Calculated properties

At the r2SCAN, of the electrons alone, at long wavelengths level, BaIn2Te4 [Cccm] shows an optical anisotropy Δn of 0.421 and a refraction index of 2.679.

At the r2SCAN, of the electrons alone, at long wavelengths level, La1 O4 Ta1 [P2_1, No. 4] shows an optical anisotropy Δn of 0.057 and a refraction index of 2.171.

At the HSE06, on the structure from r2SCAN+rVV10, of the electrons alone, at long wavelengths level, Mn1 S4 Zn3 [I-42m, No. 121] shows an optical anisotropy Δn of 0.000 and a refraction index of 2.262.

At the HSE06, of the electrons alone, at long wavelengths level, ScNb3O6 [P-62m] shows an optical anisotropy Δn of 1.183 and a refraction index of 2.950.

According to HSE06, of the electrons alone, at long wavelengths, Ba1 F4 O1 Ti1 [Pca2_1, No. 29] has an optical anisotropy Δn of 0.164 and a refraction index of 1.602.

At the r2SCANh, of the electrons alone, at long wavelengths level, Nd1 O4 Ta1 [Cmc2_1, No. 36] shows an optical anisotropy Δn of 0.051 and a refraction index of 2.098.

At the HSE06, of the electrons alone, at long wavelengths level, Na1 Nb3 O8 [Ia-3, No. 206] shows an optical anisotropy Δn of 0.000 and a refraction index of 2.366.

Experimentally, LuPO4 (I41/amd) has a refractive index of 1.855 (at 589 nm, along c). At the r2SCAN, of the electrons alone, at long wavelengths level, xenotime-type LuPO4 shows an optical anisotropy Δn of 0.095 and a refraction index of 1.779.